Crystal, Space group, System, Method, Remark, Result
Zr5Al3, No. 140, -, "r²SCAN, quasi-harmonic to first order, at constant pressure, with the electrons' part, if any", -, constant-pressure heat capacity Cp at 300 K computed with the r2SCAN functional 190.4 J/(mol K)
AgBiP2S6, No. 2, -, r²SCAN+rVV10, -, "CV,m at 50 K 69 J/(mol K); CV,m at 100 K 130 J/(mol K); CV,m at 200 K 190 J/(mol K); CV,m at 298 K 216 J/(mol K); CV,m at 600 K 240 J/(mol K); CV,m at 1000 K 246 J/(mol K)"
amorphous Ge42As24Se34, -, -, r²SCAN+rVV10, a learned potential made the glass, vibrational entropy at 300 K 4.62 k_B per atom; zero-point energy per atom 28.0 meV per atom
SrCuO4(0 0 1) slab, No. 2, film 6.1 angstroms in thickness, PBEsol+DMFT, -, Sommerfeld coefficient 16.668 mJ/(mol K²)
Ba2RhPtZn6, No. 225, -, r2SCAN meta-GGA, -, formation energy relative to the convex hull 11 meV per atom; cohesive energy (E_coh) 2.86 eV/atom; electronic DOS g(EF) 0.22 per eV per atom; unrenormalized Sommerfeld coefficient γ0 5.3 mJ/(mol K²); calculated density 6.92 g/cm3; E_form (SOC) -0.451 eV/atom
amorphous SiB0.639 (2.450 g/cc), -, -, r²SCAN+rVV10, a learned potential made the glass, vibrational entropy at 300 K 1.89 k_B per atom; zero-point energy per atom 79.8 meV per atom
LaCuPb, No. 194, -, r2SCAN meta-GGA, -, formation energy relative to the convex hull 33 meV per atom; cohesive energy (E_coh) 4.08 eV/atom; electronic DOS g(EF) 0.16 per eV per atom; unrenormalized Sommerfeld coefficient γ0 1.11 mJ/(mol K²); calculated density 8.76 g/cm3; E_form (SOC) -0.545 eV/atom
V3Fe4, No. 139, -, PBEsol+DMFT, -, Sommerfeld coefficient 105.07 mJ/(mol K²)
Cu2Al3 with Zn on 2 of 8 Cu sites, -, -, r2SCAN meta-GGA, -, ΔV/V on formation from the elements 5.78 %; formation energy relative to the pure elements -0.0963 eV/atom; E(compound) − E(competing phases) 0.049 eV/atom
La3RhSi3, No. 12, -, r2SCAN meta-GGA, -, formation energy relative to the convex hull 47 meV per atom; cohesive energy (E_coh) 5.33 eV/atom; electronic DOS g(EF) 0.45 per eV per atom; unrenormalized Sommerfeld coefficient γ0 7.42 mJ/(mol K²); calculated density 6.04 g/cm3
D022 NbAl3, I4/mmm, -, r2SCAN meta-GGA, -, "CV,m at 50 K 7.6 J/(mol K); CV,m at 100 K 36.8 J/(mol K); CV,m at 200 K 73.6 J/(mol K); CV,m at 298 K 86.4 J/(mol K); CV,m at 600 K 96.4 J/(mol K); CV,m at 1000 K 98.4 J/(mol K)"
PdRhTe6, R-3, -, r²SCAN+rVV10, -, formation energy relative to the convex hull 87 meV per atom; cohesive energy (E_coh) 3.39 eV/atom; electronic DOS g(EF) 0.53 per eV per atom; unrenormalized Sommerfeld coefficient γ0 10.00 mJ/(mol K²); calculated density 8.05 g/cm3; E_form (SOC) -0.233 eV/atom
EuCu(SeO3)2, No. 15, -, r2SCAN meta-GGA, -, formation energy relative to the convex hull 0.0 meV per atom; cohesive energy (E_coh) 4.28 eV/atom; electronic DOS g(EF) 0.67 per eV per atom; unrenormalized Sommerfeld coefficient γ0 15.9 mJ/(mol K²); calculated density 5.26 g/cm3
RhPd2Pt3, P4/mmm, -, r2SCAN meta-GGA, -, formation energy relative to the convex hull 1 meV per atom; cohesive energy (E_coh) 5.15 eV/atom; electronic DOS g(EF) 1.41 per eV per atom; unrenormalized Sommerfeld coefficient γ0 19.98 mJ/(mol K²); calculated density 16.68 g/cm3; E_form (SOC) -0.042 eV/atom
cubic PbVO3, No. 221, -, r²SCAN+U, -, formation energy relative to the convex hull 90 meV per atom; electronic DOS g(EF) 0.30 per eV per atom; unrenormalized Sommerfeld coefficient γ0 3.50 mJ/(mol K²); calculated density 8.72 g/cm3; E_form (SOC) -1.920 eV/atom
GeIr2O7, No. 136, -, "PET-OMat, harmonic, at constant volume, on a structure that the potential relaxed and DFT didn't", -, "lattice specific heat Cv at 298 K (harmonic phonons, ML potential) 181 J/(mol K)"
TiAu4Al, No. 12, -, r2SCAN meta-GGA, -, formation energy relative to the convex hull 19 meV per atom; cohesive energy (E_coh) 4.07 eV/atom; electronic DOS g(EF) 0.28 per eV per atom; unrenormalized Sommerfeld coefficient γ0 3.90 mJ/(mol K²); calculated density 14.37 g/cm3; E_form (SOC) -0.438 eV/atom
Co2TlSe2, No. 139, -, PBEsol+DMFT, -, Sommerfeld coefficient 30.940 mJ/(mol K²)
TaCoS5, No. 63, -, PBEsol+DMFT, -, Sommerfeld coefficient 12.201 mJ/(mol K²)
Ti3WC4, No. 139, -, r²SCAN+DMFT at 600 K with a fixed double counting, -, relative DMFT spectral weight of the magnetic ions at the poorer gap edge (taken as 0 for no gap or a gap set by a wide band) 0.00 %; electronic heat capacity coefficient by DMFT 5.36 mJ/(mol K²)
La2MnPd9, No. 123, -, r2SCAN meta-GGA, -, formation energy relative to the convex hull 31 meV per atom; cohesive energy (E_coh) 4.64 eV/atom; electronic DOS g(EF) 0.50 per eV per atom; unrenormalized Sommerfeld coefficient γ0 14.3 mJ/(mol K²); calculated density 10.28 g/cm3
ordered Ba0.5Ca0.5RuGe, No. 99, -, r2SCAN meta-GGA, -, formation energy relative to the convex hull 21 meV per atom; cohesive energy (E_coh) 4.61 eV/atom; electronic DOS g(EF) 0.43 per eV per atom; unrenormalized Sommerfeld coefficient γ0 3.00 mJ/(mol K²); calculated density 6.15 g/cm3
Y6InGa2, Immm, -, r2SCAN meta-GGA, -, formation energy relative to the convex hull 3 meV per atom; cohesive energy (E_coh) 4.19 eV/atom; electronic DOS g(EF) 0.50 per eV per atom; unrenormalized Sommerfeld coefficient γ0 10.71 mJ/(mol K²); calculated density 5.24 g/cm3
TiWO4, Pnc2, -, PBEsol+DMFT, -, Sommerfeld coefficient 9.876 mJ/(mol K²)